Simulation summary

When orthorhombic Ni<sub>2</sub>GeSi in Pmc2<sub>1</sub> is calculated with PBE, the conventional cell volume is 103.9 Å³ and the number of atoms in the cell is 8. We ran TM on Y3PdAg2 in C2/m and found that its conventional cell volume (Z = 2) is 270.9 Å³ and its volume per atom is 22.58 Å³. We ran r2SCAN+rVV10 on orthorhombic MgZn<sub>2</sub>S<sub>3</sub> in Cmc2<sub>1</sub> and found that its conventional cell volume (24 atoms) is 489.4 Å³. We ran MACE-MPA-0 (machine-learned potential) on orthorhombic SnGeSi<sub>2</sub>O<sub>8</sub> in Immm and found that its conventional cell volume is 229.5 Å³ and its number of formula units Z is 2. When Ni in Pm-3n is calculated with r2SCAN-L, the conventional cell volume is 87.39 Å³ and the number of atoms in the cell is 8. When tetragonal AuTlSe<sub>2</sub> in I-4m2 is calculated with PBEsol, the conventional cell volume (8 atoms) is 195.4 Å³ and the volume per atom is 24.43 Å³. We ran TM on La3ZnCdSn2 in Imm2 and found that its conventional cell volume (14 atoms) is 402.2 Å³. We ran LDA on cubic LiPtIn<sub>2</sub> in Fm-3m and found that its conventional cell volume is 267.5 Å³ and its number of formula units Z is 4. When monoclinic C<sub>18</sub>H<sub>10</sub>I<sub>2</sub>N<sub>2</sub> in P2<sub>1</sub>/c is calculated with r2SCAN+D3(BJ), the conventional cell volume (Z = 2) is 726.0 Å³. When cubic HfTcRhSn in F-43m is calculated with r2SCAN, the conventional cell volume is 267.4 Å³ and the number of formula units Z is 4. We ran r2SCAN+rVV10 on rhombohedral MgWP<sub>2</sub> in R-3m and found that its conventional cell volume (hexagonal axes) is 386.6 Å³ and its number of atoms in the cell is 24. When Fe2O in P-3m1 is calculated with r2SCAN, the conventional cell volume (3 atoms) is 31.44 Å³. We ran r2SCAN on tetragonal La<sub>2</sub>MgO<sub>2</sub> in I4/mmm and found that its conventional cell volume (10 atoms) is 244.7 Å³ and its volume per atom is 24.47 Å³. When hexagonal AuIn<sub>3</sub>Ga<sub>3</sub>Ge<sub>2</sub> in P-62m is calculated with r2SCAN, the conventional cell volume (Z = 1) is 187.3 Å³ and the volume per atom is 20.81 Å³. We ran rev-vdW-DF2 on hexagonal Ti<sub>2</sub>PoS<sub>3</sub> in P-6m2 and found that its conventional cell volume (Z = 1) is 124.6 Å³. We ran PET-OMAD-S (machine-learned potential) on hexagonal ScAlN<sub>2</sub> in P-6m2 and found that its conventional cell volume is 46.41 Å³ and its number of atoms in the cell is 4.